ZrZn₈ [I4/mmm] / r²SCAN / bare Drude plasma energy 5.18 eV / lowest principal unscreened plasma frequency 4.89 eV / lowest plasmon energy 13.41 eV / plasmonic quality factor −ε1/ε2 at 633 nm 0.14 / solar absorptivity of the opaque material 35 % / visible light transmittance of a 10 nm film 15 %
cubic Laves phase HoPt₂ / r²SCAN / bare Drude plasma energy 3.88 eV / lowest plasmon energy 12.34 eV / solar absorptivity of the opaque material 41 % / visible light transmittance of a 10 nm film 12 % / mean interband ε″ (800–2500 nm) 38
La6ZnSe5 [C2/m] / r²SCAN+rVV10 / bare Drude plasma energy 2.54 eV / lowest principal unscreened plasma frequency 2.39 eV / lowest plasmon energy 11.49 eV / plasmonic quality factor −ε1/ε2 at 633 nm 0.34 / solar absorptivity of the opaque material 53 % / visible light transmittance of a 10 nm film 67 %
Hf₄C₂Se [R3̄m] / r²SCAN / bare Drude plasma energy 2.42 eV / lowest principal unscreened plasma frequency 1.07 eV / lowest plasmon energy 20.12 eV / solar absorptivity of the opaque material 51 % / visible light transmittance of a 10 nm film 35 % / hyperbolic bandwidth 0.11 eV
LuAg₂ [I4/mmm] / r²SCAN / bare Drude plasma energy 5.02 eV / lowest principal unscreened plasma frequency 4.79 eV / lowest plasmon energy 10.98 eV / solar absorptivity of the opaque material 47 % / visible light transmittance of a 10 nm film 32 % / hyperbolic bandwidth 0.00 eV
Mg₂PdSi [P6₃/mmc] / r²SCAN / bare Drude plasma energy 5.02 eV / lowest principal unscreened plasma frequency 3.01 eV / lowest plasmon energy 14.95 eV / solar absorptivity of the opaque material 46 % / visible light transmittance of a 10 nm film 25 % / hyperbolic bandwidth 0.23 eV
Hf3Nb2Ga3 [P63/mcm] / r²SCAN / bare Drude plasma energy 2.52 eV / lowest principal unscreened plasma frequency 2.18 eV / lowest plasmon energy 18.33 eV / solar absorptivity of the opaque material 45 % / visible light transmittance of a 10 nm film 19 % / hyperbolic bandwidth 0.00 eV
NbSb2 [I4/mcm] / r²SCAN / bare Drude plasma energy 4.04 eV / lowest principal unscreened plasma frequency 3.64 eV / lowest plasmon energy 18.19 eV / solar absorptivity of the opaque material 48 % / visible light transmittance of a 10 nm film 19 % / hyperbolic bandwidth 0.00 eV
Y₃Mg₃CuSn₂ [P6̄2m] / r²SCAN / bare Drude plasma energy 1.57 eV / lowest principal unscreened plasma frequency 1.31 eV / lowest plasmon energy 13.41 eV / plasmonic quality factor −ε1/ε2 at 633 nm 0.21 / solar absorptivity of the opaque material 45 % / visible light transmittance of a 10 nm film 25 %
Ni₆Ga₈Si [R3̄] / r²SCAN / bare Drude plasma energy 5.22 eV / lowest principal unscreened plasma frequency 4.23 eV / lowest plasmon energy 15.85 eV / solar absorptivity of the opaque material 45 % / visible light transmittance of a 10 nm film 25 % / hyperbolic bandwidth 0.00 eV
ScRh₃Si₂ [Imma] / r²SCAN / bare Drude plasma energy 2.67 eV / lowest principal unscreened plasma frequency 1.77 eV / lowest plasmon energy 19.82 eV / solar absorptivity of the opaque material 46 % / visible light transmittance of a 10 nm film 25 % / hyperbolic bandwidth 0.00 eV
Li4NiCuGa2 [P-4m2] / r²SCAN / bare Drude plasma energy 6.62 eV / lowest principal unscreened plasma frequency 6.23 eV / lowest plasmon energy 13.77 eV / plasmonic quality factor −ε1/ε2 at 633 nm 1.2 / solar absorptivity of the opaque material 22 % / visible light transmittance of a 10 nm film 39 %
MnCu₄Al [Cmmm] / r²SCAN / bare Drude plasma energy 6.83 eV / lowest principal unscreened plasma frequency 6.22 eV / lowest plasmon energy 14.38 eV / plasmonic quality factor −ε1/ε2 at 633 nm 0.44 / solar absorptivity of the opaque material 35 % / visible light transmittance of a 10 nm film 34 %
Y₂AuSn [P2₁/m] / r²SCAN / bare Drude plasma energy 3.05 eV / lowest principal unscreened plasma frequency 2.11 eV / lowest plasmon energy 12.99 eV / plasmonic quality factor −ε1/ε2 at 633 nm 0.06 / solar absorptivity of the opaque material 50 % / visible light transmittance of a 10 nm film 34 %
SrEuTl₂ [P4/mmm] / r²SCAN / bare Drude plasma energy 4.34 eV / lowest principal unscreened plasma frequency 3.89 eV / lowest plasmon energy 10.18 eV / plasmonic quality factor −ε1/ε2 at 633 nm 0.59 / solar absorptivity of the opaque material 34 % / visible light transmittance of a 10 nm film 32 %
Y4SbSe3 [I4/mmm] / r²SCAN+rVV10 / bare Drude plasma energy 5.29 eV / lowest principal unscreened plasma frequency 5.04 eV / lowest plasmon energy 2.01 eV / energy width of the transparent range above the plasmon 0.00 eV / plasmonic quality factor −ε1/ε2 at 633 nm 0.33 / solar absorptivity of the opaque material 44 %